Calculated properties

FrSnSb in P63mc | r²SCAN+rVV10 | unit cell volume (Z = 2): 251.0 Å³ | volume per atom: 41.83 Å³
Tl2ClBr in Fd-3m | PET-OMAD-S (machine-learned potential) | unit cell volume: 2135 Å³ | number of formula units Z: 16 | volume per atom: 33.36 Å³
Cd3TeO6 in P21/c | r²SCAN+rVV10 | unit cell volume (Z = 2): 248.2 Å³ | volume per atom: 12.41 Å³
ScY2BN4 in No. 119 | DFT (r2SCAN) | unit cell volume (16 atoms): 199.4 Å³
Ba11Sb4Te5 in No. 9 | r²SCAN+rVV10 | unit cell volume: 3390 Å³ | number of atoms in the cell: 80
Al5Cu in No. 65 | PET-MAD-S 1.6 (machine-learned potential) | unit cell volume: 179.7 Å³ | number of atoms in the cell: 12 | volume per atom: 14.97 Å³
FrAgH2 in Fd-3m | DFT (r2SCAN) | unit cell volume: 654.4 Å³ | number of atoms in the cell: 32
HfTa4Mn5 in P4/mmm | DFT (r2SCAN) | unit cell volume: 143.6 Å³ | number of formula units Z: 1
L12 MnPd3 in Pm-3m | DFT (r2SCAN) | unit cell volume: 59.40 Å³ | number of atoms in the cell: 4
RuSi in P-6m2 | DFT-PBEsol | unit cell volume (Z = 1): 26.14 Å³
Al3CuEr2 in No. 166 | SevenNet-0 (machine-learned potential) | unit cell volume (hexagonal axes): 341.3 Å³ | number of atoms in the cell: 18
Be10Si3O16 in No. 31 | DFT (r2SCAN) | unit cell volume (58 atoms): 473.3 Å³